Computed values

Task: estimate the r²SCAN result for Sc₂Rh₂Zn in Immm.
Answer: C_abs/V of a small sphere in water (400–700 nm) 14 μm²/μm³ and C_abs/V of a small sphere in water (700–1350 nm) 6.5 μm²/μm³

Q: What does r²SCAN give for Co₂Pt in Pnma?
A: The ⟨V_Bader⟩(Co) is 10.3 Å3 and the ⟨V_Bader⟩(Pt) is 17.0 Å3.

Task: estimate the r²SCAN result for LiSr₄Ag₃ in Pmm2.
Answer: bare intraband plasma frequency ħω_p 3.54 eV, minimum principal-axis bare plasma energy ħω_p,min 2.87 eV, lowest plasmon energy 4.30 eV, width of the transparent region above the plasmon frequency 0.00 eV, localized surface plasmon resonance quality factor −ε1/ε2 at 633 nm 1.5 and percentage of solar radiation absorbed by an opaque slab 29 %

Task: estimate the r²SCAN result for ZrIrSn in F-43m.
Answer: plasma frequency 3.82 eV, root mean square (RMS) electron velocity on the Fermi surface 2.75 ×10⁵ m/s and ρ0λ product 10.0 ×10⁻¹⁶ Ω m²